Computed values

At the GGA-PBEsol level, Ga₃InFe₂Se₈ (space group C2) shows a volume of the unit cell of 674.7 Å³ and a number of formula units Z of 2.